Within r2SCAN+rVV10, PbFCl-type CaBrF (P4/nmm) is found to have a unit cell volume of 118.7 Å³ and a number of atoms in the cell of 6.